First-principles data

Crystal; Symmetry; Functional; MLIP-predicted lowest ω_opt(Γ) (< 0 if imaginary) [1/cm]; MLIP highest zone-center phonon frequency without the non-analytical correction [1/cm]; MLIP-predicted frequency of the softest cell-doubling mode (negative for an unstable mode) [1/cm]; Frequency of the most unstable phonon mode with a machine-learned interatomic potential (negative, or 0 if all modes are stable) [1/cm]; MLIP maximum phonon frequency [1/cm]; ⟨ωph⟩ (ML potential) [1/cm]
SnSr2C3; C2/m; PET-OMat, harmonic, on a structure that the potential relaxed and DFT didn't; 30; 1482; 17; 0; 1482; 462
Ni2CuBiO6; Pnnm; PET-OMat, harmonic, on a structure that the potential relaxed and DFT didn't; 57; 713; 35; 0; 713; 329